Computed values

| Crystal | Symmetry | Method | Remark | Result | lab value |
|---|---|---|---|---|---|
| TaF5 | P21/c | r2SCAN+rVV10 | - | energy above hull 76 meV/atom; cohesive energy 5.54 eV/atom; density 5.54 g/cm³; formation energy with spin-orbit coupling -3.409 eV/atom | TaF5 (C2/m): density = 5.2 g/cm³, formation enthalpy = -1904 kJ/mol (298 K, fluorine bomb calorimetry) |
| trigonal Cs₃TlCa₂Cl₉ | #164 | r2SCAN+rVV10 | - | energy above hull 53 meV/atom; cohesive energy 3.68 eV/atom; density 3.49 g/cm³; formation energy with spin-orbit coupling -2.277 eV/atom | - |
| monoclinic NbTeBr₃ | #13 | r2SCAN+rVV10 | - | energy above hull 0.0 meV/atom; cohesive energy 3.65 eV/atom; density 5.13 g/cm³; formation energy with spin-orbit coupling -0.901 eV/atom | - |
| rhombohedral Y(HCO₂)₃ | #160 | r²SCAN | - | energy above hull 129 meV/atom; cohesive energy 5.47 eV/atom; density 3.03 g/cm³ | - |
| monoclinic Bi₃GaSb₂O₁₁ | #7 | r²SCAN | - | energy above hull 0.0 meV/atom; cohesive energy 4.28 eV/atom; density 8.58 g/cm³; formation energy with spin-orbit coupling -1.484 eV/atom | Bi3GaSb2O11 (cubic, Pn-3): density = 8.66 g/cm³ (directly measured density) |
| tetragonal Ba₄Zr₃TiO₁₂ | #123 | r²SCAN | - | energy above hull 12 meV/atom; cohesive energy 6.74 eV/atom; density 6.14 g/cm³ | - |
| trigonal KCuNpCl₆ | #163 | r2SCAN+U+rVV10 | - | energy above hull 36 meV/atom; density 3.57 g/cm³; formation energy with spin-orbit coupling -1.828 eV/atom | - |
| BaSrNiWO6 | F-43m | r2SCAN+U | - | energy above hull 11 meV/atom; density 7.32 g/cm³ | - |
| orthorhombic Li₂CaRuF₈ | #65 | r²SCAN | - | energy above hull 68 meV/atom; cohesive energy 4.47 eV/atom; density 3.44 g/cm³ | - |
| tetragonal SrYCoO₄ | #107 | r2SCAN+U | - | energy above hull 54 meV/atom; density 5.99 g/cm³ | - |
| triclinic CaB₃O₃(OH)₅·H₂O | #2 | r2SCAN+rVV10 | - | energy above hull 2 meV/atom; cohesive energy 5.11 eV/atom; density 2.22 g/cm³ | density = 2.125 g/cm³ (meyerhofferite, X-ray density from cell) |
| weberite-type Ag₂NiGaF₇ | - | r2SCAN+U | - | energy above hull 2 meV/atom; density 5.55 g/cm³ | - |
| Cs3Al2H9 | P63/mmc | r²SCAN | - | energy above hull 0.0 meV/atom; cohesive energy 2.50 eV/atom; density 3.05 g/cm³ | - |
| monoclinic KCaTiBr₆ | #15 | r2SCAN+U+rVV10 | - | energy above hull 28 meV/atom; density 3.37 g/cm³ | - |
| C14H12F2N4S2 | P-1 | r2SCAN+rVV10 | - | energy above hull 281 meV/atom; cohesive energy 4.92 eV/atom; density 1.64 g/cm³ | - |
| tetragonal BaMn₂Sb₂ | #139 | r2SCAN+rVV10 | - | energy above hull 0.0 meV/atom; cohesive energy 3.69 eV/atom; density 5.91 g/cm³; formation energy with spin-orbit coupling -0.742 eV/atom | - |
| rhombohedral ordered Cd₀.₅Zn₀.₅Te | #160 | r2SCAN+rVV10 | - | energy above hull 21 meV/atom; cohesive energy 2.51 eV/atom; density 5.74 g/cm³; formation energy with spin-orbit coupling -0.496 eV/atom | - |
| LaCuSnS3 | Pnma | r²SCAN | - | energy above hull 59 meV/atom; cohesive energy 4.57 eV/atom; density 5.21 g/cm³; formation energy with spin-orbit coupling -1.240 eV/atom | - |
| tetragonal Li₂BaS₂ | #139 | r²SCAN | - | energy above hull 26 meV/atom; cohesive energy 4.07 eV/atom; density 3.52 g/cm³ | - |
| triclinic C₁₅H₁₂F₃N₃ | #2 | r2SCAN+rVV10 | - | energy above hull 312 meV/atom; cohesive energy 5.08 eV/atom; density 1.57 g/cm³ | - |
| SrVO3Cl | Pnma | r²SCAN | - | energy above hull 0.0 meV/atom; cohesive energy 5.56 eV/atom; density 3.99 g/cm³ | - |
| tetragonal BaCdCl₄ | #125 | r2SCAN+rVV10 | - | energy above hull 32 meV/atom; cohesive energy 3.66 eV/atom; density 3.73 g/cm³ | - |
| GaGe2Sb | I-42d | r2SCAN+rVV10 | - | energy above hull 111 meV/atom; cohesive energy 3.48 eV/atom; density 5.44 g/cm³; formation energy with spin-orbit coupling 0.009 eV/atom | - |
| triclinic Ca₂LaCu₂GaO₇ | #1 | r²SCAN | - | energy above hull 39 meV/atom; cohesive energy 5.32 eV/atom; density 5.31 g/cm³ | - |
| hexagonal LaInO₃ | #194 | r²SCAN | - | energy above hull 30 meV/atom; cohesive energy 5.74 eV/atom; density 6.38 g/cm³ | - |
| trigonal Cs₃Sr₂PbBr₉ | #164 | r2SCAN+rVV10 | - | energy above hull 48 meV/atom; cohesive energy 3.49 eV/atom; density 4.03 g/cm³; formation energy with spin-orbit coupling -1.962 eV/atom | - |
| SrCaAg2I6 | R-3 | r2SCAN+rVV10 | - | energy above hull 61 meV/atom; cohesive energy 3.11 eV/atom; density 4.63 g/cm³; formation energy with spin-orbit coupling -1.167 eV/atom | - |
| tetragonal Ba₂HoCu₃O₆ | #123 | r2SCAN+U | 4f levels left out | energy above hull 0.0 meV/atom; density 6.87 g/cm³; net moment without 4f moments 0.00 μB per formula unit | - |
| MgH2P2O7 | C2/c | r²SCAN | - | energy above hull 0.0 meV/atom; cohesive energy 4.99 eV/atom; density 2.75 g/cm³ | - |
| NaBiMgCl6 | P-31c | r2SCAN+rVV10 | - | energy above hull 1 meV/atom; cohesive energy 3.25 eV/atom; density 3.38 g/cm³; formation energy with spin-orbit coupling -1.717 eV/atom | - |
| triclinic C₂₅H₂₈O₄ | #1 | r2SCAN+rVV10 | - | energy above hull 150 meV/atom; cohesive energy 4.92 eV/atom; density 1.35 g/cm³ | - |
| C8H14O10S2 | P21 | r2SCAN+rVV10 | - | energy above hull 223 meV/atom; cohesive energy 4.41 eV/atom; density 1.79 g/cm³ | - |